At the r2SCAN meta-GGA level, the Ba-Ca-Au compound Ba8CaAu4 [C2/m] shows a bulk modulus of 14 GPa.
As measured, Ru (P63/mmc) has a bulk modulus of 320.8 GPa (hcp). According to revPBE, Ru (ruthenium) has a bulk modulus of 302 GPa.
At the r2SCAN meta-GGA level, CrO(SeO4) [P-1] shows a bulk modulus of 77 GPa.
According to r2SCAN meta-GGA, gamma-zinc orthophosphate has a bulk modulus of 82 GPa.